DFT results

Formula  Space group  Method  Heat capacity at constant pressure at 300 K by r2SCAN [J/(mol K)]  measured
Ta5N6  P6322  r2SCAN, quasi-harmonic to first order, at constant pressure, with the electrons' part, if any  207  -
orthorhombic Mg2CdSeS2  Cmc21  r2SCAN+rVV10, quasi-harmonic to first order, at constant pressure, with the electrons' part, if any  136.2  -
rhombohedral Hf3Zr5N8  R-3m  r2SCAN, quasi-harmonic to first order, at constant pressure, with the electrons' part, if any  325  -
cubic HfZrFe4  F-43m  r2SCAN, quasi-harmonic to first order, at constant pressure, with the electrons' part, if any  142.2  -
tetragonal BaLa2ZnO5  I4/mcm  r2SCAN, quasi-harmonic to first order, at constant pressure, with the electrons' part, if any  200.7  -
orthorhombic Na3N  Pnma  r2SCAN, quasi-harmonic to first order, at constant pressure, with the electrons' part, if any  96.0  -
rhombohedral MgAl2O4  R-3  r2SCAN, quasi-harmonic to first order, at constant pressure, with the electrons' part, if any  114.8  MgAl2O4 (spinel, Fd-3m): heat capacity = 113 J/(mol K)
delafossite YCuO2  R-3m  r2SCAN, quasi-harmonic to first order, at constant pressure, with the electrons' part, if any  81.6  -
Mg2B2O5  P-1  r2SCAN, quasi-harmonic to first order, at constant pressure, with the electrons' part, if any  137.7  -
orthorhombic Ca2ZrO4  Pbam  r2SCAN, quasi-harmonic to first order, at constant pressure, with the electrons' part, if any  142.8  -
cubic RbRaAs  F-43m  r2SCAN, quasi-harmonic to first order, at constant pressure, with the electrons' part, if any  75.3  -
chalcopyrite CdSiAs2  I-42d  r2SCAN, quasi-harmonic to first order, at constant pressure, with the electrons' part, if any  91.2  -
hexagonal TbNi6Ge4  P-6m2  r2SCAN, quasi-harmonic to first order, at constant pressure, with the electrons' part, if any  266  -
trigonal Bi4As2Se3  P-3m1  r2SCAN+rVV10, quasi-harmonic to first order, at constant pressure, with the electrons' part, if any  224.1  -
tetragonal BaCaLa2O2F6  P4mm  r2SCAN, quasi-harmonic to first order, at constant pressure, with the electrons' part, if any  276  -
rhombohedral Ag2Sc3AsTe4  R-3m  r2SCAN+rVV10, quasi-harmonic to first order, at constant pressure, with the electrons' part, if any  244  -
Cd4BeS5  I-4  r2SCAN, quasi-harmonic to first order, at constant pressure, with the electrons' part, if any  224  -
RbNa2Bi  Fm-3m  r2SCAN+rVV10, quasi-harmonic to first order, at constant pressure, with the electrons' part, if any  103.2  -
hexagonal CaNi2Al  P63/mmc  r2SCAN, quasi-harmonic to first order, at constant pressure, with the electrons' part, if any  94.8  -
ZrZnGa2  P4/mmm  r2SCAN, quasi-harmonic to first order, at constant pressure, with the electrons' part, if any  97.6  -
InAl2BiSb2  I-4m2  r2SCAN+rVV10, quasi-harmonic to first order, at constant pressure, with the electrons' part, if any  140.4  -
monoclinic SrB2O3(OH)2  P21  r2SCAN+rVV10, quasi-harmonic to first order, at constant pressure, with the electrons' part, if any  131  -
tetragonal Sc2HfN3  I4/mmm  r2SCAN, quasi-harmonic to first order, at constant pressure, with the electrons' part, if any  116.4  -
rhombohedral Mg2SiO4  R-3  r2SCAN, quasi-harmonic to first order, at constant pressure, with the electrons' part, if any  115.5  Mg2SiO4 (forsterite, Pnma): heat capacity = 118 J/(mol K)
rhombohedral GeSi2  R-3m  r2SCAN, quasi-harmonic to first order, at constant pressure, with the electrons' part, if any  62.7  -
zincblende ZnS  -  r2SCAN+rVV10, quasi-harmonic to first order, at constant pressure, with the electrons' part, if any  45.2  heat capacity = 11 cal/(mol K) (sphalerite, 298 K)
tetragonal Ta2Co2GaSb  I-42d  r2SCAN+rVV10, quasi-harmonic to first order, at constant pressure, with the electrons' part, if any  139.2  -
orthorhombic YCoB4  Pbam  r2SCAN, quasi-harmonic to first order, at constant pressure, with the electrons' part, if any  100.2  -
rock-salt BaO  Fm-3m  r2SCAN, quasi-harmonic to first order, at constant pressure, with the electrons' part, if any  48.2  heat capacity = 47.78 J/(mol K)
orthorhombic Fe5Ga3Ge2  Cmcm  r2SCAN, quasi-harmonic to first order, at constant pressure, with the electrons' part, if any  242  -
rutile GeO2  P42/mnm  r2SCAN, quasi-harmonic to first order, at constant pressure, with the electrons' part, if any  51.3  heat capacity = 50.166 J/(mol K) (crII, 298.15 K)
monoclinic Sc2Ti2N3  C2/m  r2SCAN, quasi-harmonic to first order, at constant pressure, with the electrons' part, if any  135.8  -